First-principles data

Formula & Symmetry & Functional & Maximum magnetic moment on an individual atom [μ_B] & μ_0M_s [T] & Unsigned degree of spin polarisation at EF [%] & min(E_non-FM) − EFM [meV per magnetic atom] \\
\hline
NiCo3 & P63/mmc & DFT-PBEsol & 1.68 & 1.54 & 51 & 121 \\